Compound & Symmetry & System & Method & E$_{vac}$ − E$_F$ [eV] \\
\hline
AuGe$_2$ (311) surface & Fm$\bar{3}$m, no. 225 & 5.6 Å thick & PBEsol & 4.56 \\